DFT results

GFN1-xTB (tight binding) run on Si7C6Ge (space group R3m) finished: unit cell volume (hexagonal axes) = 551.4 Å³, number of formula units Z = 3, volume per atom = 13.13 Å³
r²SCAN+U+rVV10 run on rhombohedral CsMnCl3 (space group R-3m) finished: unit cell volume (hexagonal axes, Z = 9) = 1238 Å³, volume per atom = 27.50 Å³
DFT-PBE run on cubic MgCdIn4O8 (space group F-43m) finished: volume of the unit cell (56 atoms) = 778.7 Å³
MACE-MPA-0 (machine-learned potential) run on tetragonal In2GaAs3 (space group I-4m2) finished: unit cell volume = 333.2 Å³, number of atoms in the cell = 12